Simulation summary

r2SCAN+U+rVV10 gives monoclinic C6H10BaNiO11 in Cc, No. 9 a hole effective mass at 3 degrees from the crystallographic c direction of 37 m₀.